{"formula": "intermetallic PdAu3In3Sn3", "sg": "P3m1", "xc": "r2SCAN+rVV10", "remark": "doubtful", "density of states within about 0.4 eV of the Fermi level [states/eV per atom]": 0.298}
{"formula": "scandium aluminum boride Sc2AlB2", "sg": "Cmmm", "xc": "DFT (r2SCAN)", "density [g/cm³]": 3.41, "energy above competing phases [meV/atom]": 42, "cohesive energy [eV/atom]": 5.50, "states at Fermi level [per eV per atom]": 0.26}